DFT results

Task: estimate the PET-MAD-S 1.6 (machine-learned potential) result for Ca2InN (Cmcm).
Answer: unit cell volume 351.5 Å³ and number of atoms in the cell 16

Task: estimate the SevenNet-0 (machine-learned potential) result for ordered BaInAs0.25P0.75 (Pm, no. 6).
Answer: cell volume 384.5 Å³, number of atoms in the cell 12 and volume per atom 32.04 Å³

Q: What does r²SCAN give for Mg3 Rh4 V1 (P4/mmm, no. 123)?
A: The unit cell volume (Z = 1) is 115.3 Å³.

Task: estimate the SevenNet-0+D3(BJ) (machine-learned potential) result for KAuF6 (R-3).
Answer: cell volume V (hexagonal axes) 375.2 Å³, number of atoms in the cell 24 and volume per atom 15.64 Å³

Task: estimate the r²SCAN result for Mg5W2N7 (P-1).
Answer: unit cell volume 140.3 Å³, number of atoms in the cell 14 and volume per atom 10.02 Å³

Q: What does r2SCAN+D3(BJ) give for zinc-blende magnesium sulfide?
A: The cell volume (Z = 4) is 178.9 Å³.

Q: What does r²SCAN give for C8 Cu1 Ge4 Se8 Ta16 (P63/mmc, no. 194)?
A: The cell volume V is 1166 Å³ and the number of atoms in the cell is 74.

Q: What does PET-OMAD-S (machine-learned potential) give for Ge1 O8 Si1 W2 (Pmmm, no. 47)?
A: The cell volume is 120.9 Å³ and the number of formula units Z is 1.

Task: estimate the r²SCAN result for Al1 B5 Cr4 (Amm2, no. 38).
Answer: unit-cell volume 345.6 Å³, number of atoms in the cell 40 and volume per atom 8.640 Å³

Q: What does r2SCAN+rVV10 give for Mg2 Sc2 Te5 (C2/m, no. 12)?
A: The volume of the conventional unit cell (Z = 2) is 510.3 Å³.

Q: What does PET-OMat-S (machine-learned potential) give for Pt3 Ta1 Zn2 (P4/mmm, no. 123)?
A: The conventional cell volume (6 atoms) is 91.57 Å³.

Task: estimate the DFT-LDA result for Au1 C4 Cu1 K2 (P4/mmm, no. 123).
Answer: cell volume V 167.1 Å³ and number of atoms in the cell 8